{"compound": "Co2FeTi", "space_group": "Fm-3m", "method": "r²SCAN", "cell volume [Å³]": 197.4, "number of formula units Z": 4, "volume per atom [Å³]": 12.34}
{"compound": "AlCdCuS3", "space_group": "C222", "method": "r2SCAN+rVV10", "unit cell volume (Z = 4) [Å³]": 486.0}
{"compound": "B2 rhodium aluminide", "space_group": "Pm-3m", "method": "PET-OMat-S (machine-learned potential)", "unit cell volume [Å³]": 27.02, "number of atoms in the cell": 2, "volume per atom [Å³]": 13.51}
{"compound": "cristobalite-type germania", "space_group": "P41212", "method": "PET-OMAD-S (machine-learned potential)", "conventional cell volume (Z = 4) [Å³]": 177.8}
{"compound": "CrMo4V8", "space_group": "C2/m", "method": "r²SCAN", "cell volume [Å³]": 357.8, "number of atoms in the cell": 26, "volume per atom [Å³]": 13.76}
{"compound": "AlBa2InO5", "space_group": "P63/mmc", "method": "HSE06", "unit cell volume (Z = 4) [Å³]": 586.1}
{"compound": "Mg5ZnSe6", "space_group": "Cmmm", "method": "GGA-PBEsol", "volume of the conventional unit cell [Å³]": 478.2, "number of atoms in the cell": 24, "volume per atom [Å³]": 19.92}
{"compound": "TcCo2In8", "space_group": "Cmmm", "method": "r²SCAN", "unit cell volume (Z = 2) [Å³]": 480.9}
{"compound": "UPdPt2", "space_group": "P4/mmm", "method": "r2SCAN+rVV10", "volume of the conventional unit cell (Z = 1) [Å³]": 70.28}
{"compound": "AuBi2Ni", "space_group": "P-3m1", "method": "r²SCAN", "cell volume [Å³]": 89.84, "number of formula units Z": 1}
{"compound": "AuCuNi4Sn2", "space_group": "R-3m", "method": "PET-OMat-S (machine-learned potential)", "cell volume V (hexagonal axes) [Å³]": 338.0, "number of formula units Z": 3}
{"compound": "potassium germanium bromide", "space_group": "P21/m", "method": "r²SCAN", "conventional cell volume [Å³]": 340.4, "number of formula units Z": 2}